First-principles data

We ran r2SCAN+rVV10 on Au4ICl3 (Cmm2) and found that its formation energy is -0.2 eV/atom.
When a statistically disordered mixed crystal of Ge0.625V0.375O2 (P42/mnm, no. 136) is calculated with r2SCAN+U, the formation energy is -2.1 eV/atom.
When HfTi2Ru3Al6 (Imm2, no. 44) is calculated with r²SCAN, the formation energy is -0.6 eV/atom.
We ran r²SCAN on Ba3Ir4In4 (I-43m, no. 217) and found that its formation energy is -0.4 eV/atom.
When Nb6SI9 (P-1, no. 2) is calculated with r2SCAN+rVV10, the formation energy is -0.7 eV/atom.
We ran r²SCAN on Mg2SnGeP4 (I-4) and found that its formation energy is -0.4 eV/atom.
We ran r²SCAN on NiPd3Pt4 (C2/m, no. 12) and found that its formation energy is -0.1 eV/atom.
We ran r²SCAN on TiCuIn (Cmcm) and found that its formation energy is -0.2 eV/atom.
We ran r2SCAN+U on Na2ZnFe(PO4)2 (P21/c, no. 14) and found that its formation energy is -2.3 eV/atom.
We ran HSE on InGa3As2Bi2 (Pmm2) (remark: doubtful: it includes the strain energy of another functional's geometry) and found that its formation energy is -0.2 eV/atom.
We ran r²SCAN on Y5P4Se (Immm, no. 71) and found that its formation energy is -2.0 eV/atom.
We ran optB88-vdW on KH3Se2O6 (Pbcn, no. 60) and found that its formation energy is -1.1 eV/atom. Measurements on KH3Se2O6 (Pbcn) find a formation enthalpy of -1329.1 kJ/mol, or -1.1479 eV/atom (polycrystal, 298.15 K, solution calorimetry).